Simulation summary

formula & symmetry & theory & depth of a free layer's highest filled level below the vacuum's [eV] & net moment of a free layer [μB per nm²] & computed excess of a free layer's band gap over the crystal's [eV] & step in the vacuum level across a free layer [eV] \\
\hline
AsInTe$_{3}$ & P2$_{1}$/m, No. 11 & rev-vdW-DF2 & 5.182 & 0 & 0.00 & 0.00 \\